Calculated properties

monoclinic WSn3O6 (C2/c)
functional: HSE06
hole Fermi surface complexity factor (HSE06): 2.5
smallest principal hole effective mass (HSE06): 3.03 m_0
largest principal hole effective mass (HSE06): 13.34 m_0
minimum vertical separation between the two highest valence bands near the VBM (HSE06): 0.01 eV
assured HSE06 complexity factor for holes: 2.4
assured m*_DOS,h (HSE06): 6.01 m_0

Cd(ClO4)2 (P-3m1)
functional: HSE06
hole Fermi surface complexity factor (HSE06): 3.9
smallest principal hole effective mass (HSE06): 7.70 m_0
largest principal hole effective mass (HSE06): 26.71 m_0
minimum vertical separation between the two highest valence bands near the VBM (HSE06): 0.01 eV
assured HSE06 complexity factor for holes: 3.9
assured m*_DOS,h (HSE06): 18.26 m_0